First-principles data

| compound | space group | theory | remark | net magnetic moment per formula unit [μB] |
|---|---|---|---|---|
| Ba2MgI6 | P-3 | vdW-DF-cx | - | 0.00 |
| tetragonal CrHfCN | I-4m2, #119 | DFT-r2SCAN | another spin order may be lower | 2.65 |
| Pt3Ni3Al2 | Pmmm | DFT (LDA) | - | 1.00 |
| Cu2IBr3 | Pm | r2SCAN+rVV10 | - | 0.00 |
| Ni2Pb3O8 | C2 | PBE+U | - | 0.00 |
| monoclinic Co6PdNi | Pm, #6 | DFT-PBE | another spin order may be lower | 10.97 |
| VPd3 | Fmmm | optB86b-vdW | - | 0.50 |
| Cd3Se4 | C222 | r2SCAN+rVV10 | - | 0.00 |
| monoclinic MnPt2Se6 | C2/m, #12 | rVV10 | other calculations of this phase find no net moment | 3.05 |
| monoclinic Co5Pd3 | Pm, #6 | DFT-PBEsol | another spin order may be lower | 9.60 |
| monoclinic AuAsO4 | C2/c, #15 | DFT-r2SCAN | - | 0.00 |
| monoclinic PbZn8Sn3O16 | P2, #3 | r2SCAN+rVV10 | - | 0.00 |
| CsCl-type VFe | - | DFT (LDA) | - | 0.69 |
| cubic FeV2O4 | Fd-3m, #227 | HSE06+D3 | D3 may have made this false | 8.00 |
| BaCuFeO3 | Cmce | r2SCAN+U | - | 0.00 |
| YNi4Rh | F-43m | DFT-r2SCAN | - | 2.73 |
| ReIr3Al5 | Cmmm | DFT-r2SCAN | - | 0.00 |
| tetragonal CrRh4 | I4/m, #87 | DFT-r2SCAN | - | 1.72 |
| triclinic Cu6IrO8 | P-1, #2 | DFT-r2SCAN | - | 1.00 |
| triclinic magnesium pyrovanadate | - | DFT-r2SCAN | - | 0.00 |
| SrOs2P2 | I4/mmm | r2SCAN+rVV10 | - | 0.00 |
| tetragonal Ag2MnGeS4 | I-4, #82 | r2SCAN+rVV10 | - | 0.00 |
| BiRuF6 | R-3 | DFT-r2SCAN | - | 0.00 |
| KMnSiO4 | P1 | PBE+U | another spin order may be lower | 4.00 |
| NiPt2 | Cmmm | DFT-PBEsol | another spin order may be lower | 0.96 |
| trigonal RbIrBiO6 | P312, #149 | OFR2 | another spin order may be lower | 1.21 |
| TlSbF6 | R-3 | DFT-r2SCAN | - | 0.00 |
| monoclinic TiHf2NbO8 | P2, #3 | vdW-DF-cx | another spin order may be lower | 0.68 |
| TiIn2AlO6 | R3 | DFT (LDA) | another spin order may be lower | 0.77 |
| trigonal Ca2Fe(CN)6 | P-31m, #162 | DFT-r2SCAN | - | 0.00 |
| rhombohedral LuSc(BO3)2 | R-3, #148 | DFT-r2SCAN | - | 0.00 |
| AsTeSe2 | P1 | vdW-DF-cx | - | 0.00 |